Computed values

At the r2SCAN+rVV10 level, hexagonal Ti(101̄1) on cubic SrTiO₃(100) shows a shortest distance across the interface of 1.99 Å and an interface dipole of 0.129 eV.